DFT results

Q: What does DFT-r2SCAN give for Zr2Pb [I4/mcm]?
A: The unit cell volume is 285.8 Å³ and the number of atoms in the cell is 12.

Task: estimate the DFT-PBE result for spinel CuCo2Se4 [Fd-3m].
Answer: unit cell volume 1009 Å³ and number of atoms in the cell 56